Computed values

Within r²SCAN+rVV10, Ba2BiInS5 in Cmc2_1, No. 36 (at 300 kelvin) is found to have a cubic forces at classical thermal displacements percent of harmonic of 21, a four phonon percent of heat carrying phonons scattering of 8 and a tunnelling percent of conductivity of 9.
Within HSE06 + spin-orbit coupling, electrons in potassium hexafluoroaurate in R-3m, No. 166 is found to have a Seebeck coefficient at 300 K (doping 1e+18 per cm³) of -806 μV/K, a Seebeck coefficient at 300 K (doping 1e+19 per cm³) of -608 μV/K, a Seebeck coefficient at 300 K (doping 1e+20 per cm³) of -410 μV/K and a Seebeck coefficient at 300 K (doping 1e+21 per cm³) of -216 μV/K.
Within r²SCAN+rVV10, SrCa3Se4 in Cmmm, No. 65 (at 600 kelvin) is found to have a frequency below which heat is carried in 100 nm grains (50%) of 80 cm-1 and a frequency below which heat is carried in 100 nm grains (90%) of 136 cm-1.
V2OF7 in Cm, No. 8 was studied in r²SCAN+U+rVV10, where its density equals 2.95 g/cm³.
SrPdPt2O6 in Cmmm was studied in r2SCAN, where its rms displacement along one axis at 298 K (Sr) equals 0.080 Å, its rms displacement along one axis at 298 K (Pd) equals 0.060 Å, its rms displacement along one axis at 298 K (Pt) equals 0.052 Å and its rms displacement along one axis at 298 K (O) equals 0.071 Å.
Within r2SCAN, Mo2Pd3Pt in Pmm2 is found to have an absorption of a small sphere in water (400 to 700 nm) of 7.6 μm²/μm³ and an absorption of a small sphere in water (700 to 1350 nm) of 3.4 μm²/μm³.
Within HSE06, HgAl2TeSe3 in P1 is found to have a calculated least direct gap of 2.18 eV, a calculated band gap with spin-orbit coupling of 2.04 eV and a calculated least direct gap with spin-orbit coupling of 2.04 eV.
Within r2SCAN, V24CuB35 in Amm2, No. 38 (non-spin-polarized) is found to have a formation energy of -0.80 eV/atom.
BaSrAg5Al5 in Amm2, No. 38 was studied in r2SCAN, where its field gradient Vzz (Ba) equals 4.98 ×10²¹ V/m², its field gradient's asymmetry (Ba) equals 0.84, its quadrupole coupling size (Ba) equals 28.4 MHz, its highest NQR line (Ba) equals 15.8 MHz, its field gradient Vzz (Sr) equals 3.60 ×10²¹ V/m² and its field gradient's asymmetry (Sr) equals 0.56.
SrAg2TeS in Cmcm, No. 63 was studied in LDA, where its hole mass (harmonic mean over directions) equals 0.192 m_e.
Within r2SCAN, amorphous Cu-Zr alloy (29 at.% Zr, balance Cu) (remark: a learned potential made the glass; this method failed its lab check) is found to have a total thermal conductivity (100 K) of 2.15 W/(m K), a total thermal conductivity (150 K) of 3.01 W/(m K), a total thermal conductivity (200 K) of 3.82 W/(m K), a total thermal conductivity (250 K) of 4.60 W/(m K), a total thermal conductivity (400 K) of 6.91 W/(m K) and a total thermal conductivity (500 K) of 8.44 W/(m K).
Within r2SCAN, Cs2NaAl3F12 in R-3m, No. 166 is found to have a bulk modulus of 55 GPa.